| Formula | Space group | Method | L* | a* value | b* value | CIELAB chroma |
|---|---|---|---|---|---|---|
| MgFe₆Sn₆ | P6/mmm, hexagonal | DFT-r2SCAN | 77 | -1 | 0.00 | 1 |
| Ti₂RhAu | P4/mmm, tetragonal | DFT-r2SCAN | 75 | 7 | 1 | 7 |
| BaGa₃Al₄ | P4/mmm, tetragonal | DFT-r2SCAN | 82 | 5 | -6 | 7 |
| Th₇Rh₃ | P6₃mc, hexagonal | DFT-r2SCAN | 86 | 0.00 | 7 | 7 |
| spinel CuCo₂S₄ | - | DFT-r2SCAN | 74 | -4 | 5 | 7 |
| Y₄Ir₃Ag | R3̄m, rhombohedral | DFT-r2SCAN | 77 | 2 | 17 | 17 |
| Y2BiSb | I41/amd | r²SCAN+rVV10 | 69 | 0.00 | 0.00 | 0.00 |
| HfCu₃Zn | P2₁/m, monoclinic | DFT-r2SCAN | 81 | 1 | 9 | 9 |
| ZrMn₂Ge₂ | I4/mmm, tetragonal | DFT-r2SCAN | 76 | 0.00 | 5 | 5 |
| LaIr2B2C | I4/mmm | DFT-r2SCAN | 73 | 2 | -2 | 3 |
| Fe₅NiRh₂ | I4/mmm, tetragonal | DFT-r2SCAN | 79 | -1 | -2 | 2 |
| ordered Zr₀.₅Ti₀.₅Mo₇ | Cmmm, orthorhombic | DFT-r2SCAN | 82 | 0.00 | 2 | 2 |